Simulation summary

crystal & space group & theory & result \\
\hline
Bi3Pd2YSr & P-4m2 & DFT-r2SCAN & volume of the unit cell (7 atoms) 202.0 Å³ \\
U3PaK3S8 & R-3m & r2SCAN+rVV10 & volume of the unit cell (hexagonal axes, 45 atoms) 1278 Å³ \\
ZnMgO2 & R3m & DFT-PBEsol & volume of the unit cell (hexagonal axes) 142.0 Å³; number of formula units Z 3; volume per atom 11.83 Å³ \\
ordered Al0.5In0.5N & Cmmm & r2SCAN+D3(BJ) & volume of the unit cell (16 atoms) 212.2 Å³ \\
ordered InTe0.5Se0.5 & R3m & r2SCAN+D3(BJ) & volume of the unit cell (hexagonal axes, 12 atoms) 392.8 Å³ \\
ZnSr4O5 & I4 & DFT-PBEsol & volume of the unit cell 311.3 Å³; number of atoms in the cell 20 \\
W (wolfram) & P6/mmm & DFT-HSE06 & volume of the unit cell 48.60 Å³; number of atoms in the cell 3 \\
LuSmO3 & Cm & DFT-PBE & volume of the unit cell (Z = 6) 427.5 Å³ \\
Li2Pt3B & P4332 & DFT-r2SCAN & volume of the unit cell 312.7 Å³; number of formula units Z 4 \\
face-centered cubic platinum & - & MEAM (force field) & volume of the unit cell (4 atoms) 60.12 Å³ \\
face-centered cubic iridium & - & PET-OMAD-S (machine-learned potential) & volume of the unit cell 56.14 Å³; number of atoms in the cell 4 \\
Li3AlF6 (lithium aluminum hexafluoride) & R3 & DFT-r2SCAN & volume of the unit cell (hexagonal axes, 30 atoms) 275.4 Å³ \\
NaAlSi6O(CN2)4N6 & P21 & PBE0 & volume of the unit cell 727.4 Å³; number of atoms in the cell 54 \\
MgLaZn2In & C2 & MACE-MPA-0 (machine-learned potential) & volume of the unit cell (Z = 6) 689.6 Å³; volume per atom 22.99 Å³ \\
WZnSrBaO6 & F-43m & DFT-r2SCAN & volume of the unit cell 522.5 Å³; number of formula units Z 4 \\
UZnCaO5 & P-1 & r2SCAN+rVV10 & volume of the unit cell 225.9 Å³; number of formula units Z 2; volume per atom 14.12 Å³ \\